Calculated properties

crystal	symmetry	case	theory	result
monoclinic SnBaO2	P2_1/c	-	DFT (r2SCAN)	O 2p PDOS per atom integrated over occupied states 5.1; barycentre of the filled part of the O 2p band referenced to the valence band edge E_v -3.06 eV
Lu2Ge2O7	P-1	interstitial Ge	hybrid DFT (HSE06)	(+2/+4) level relative to the valence band maximum 2.54 eV; (+2/+4) level's depth below the conduction band minimum 2.76 eV; (0/+2) level relative to the valence band maximum 3.45 eV; (0/+2) level's depth below the conduction band minimum 1.85 eV; (−2/0) level relative to the valence band maximum 4.48 eV; (−2/0) level's depth below the conduction band minimum 0.83 eV
hollandite V4KO8	-	-	DFT (r2SCAN)	magnetic polarization J 0.41 T; spin polarization ratio at the Fermi level 100 %
triclinic C17H12Cl2FeO	P-1	-	hybrid DFT (HSE06)	calculated bandgap energy 3.30 eV
monoclinic Ga4Pt2Y3	C2/m	-	DFT (r2SCAN)	⟨q_Bader⟩(Y) 1.73 e; ⟨q_Bader⟩(Pt) -1.75 e; ⟨q_Bader⟩(Ga) -0.43 e
rhombohedral PtSnTiS6	R3	-	DFT-LDA	conduction-band effective mass 1.09 m_0
cubic Sn2Ba6NF	Fm-3m	-	r2SCAN+rVV10	average volume per atom 33.2 A^3/atom
orthorhombic Hf4C3O	Cmmm	-	DFT (r2SCAN)	mass density 12.94 g cm⁻³; energy relative to competing phases 25 meV per atom; cohesive energy of the solid 7.98 eV atom⁻¹; DOS at E_F 0.20 per eV per atom
PdPtGe	P63mc	-	DFT (PBEsol)	E_form -0.48 eV atom⁻¹
trigonal Zn6PdSr2	P-3m1	-	DFT (r2SCAN)	resistivity–mean free path product along the worst axis 17.6 ×10⁻¹⁶ Ω m²
monoclinic Cr2MnTl2Se6	C2/m	-	DFT (r2SCAN)	magnitude of m_s(Mn) with SOC 3.51 μB; magnitude of m_s(Cr) with SOC 2.93 μB; net spin magnetic moment including spin–orbit interaction 9.05 μB per formula unit
monoclinic FrP2IO8	C2/m	-	r2SCAN shifted to the HSE06 gap + spin-orbit coupling	E_onset (direct absorption, α = 1/μm) 3.57 eV; calculated absorption onset relative to the band gap 0.19 eV; E_onset (direct absorption, α = 10/μm) 3.69 eV; α at 589 nm (direct transitions only) 0.00 per μm; ideal solar conversion efficiency of a 0.5 micron thick PV cell without phonon-assisted absorption 0.9 %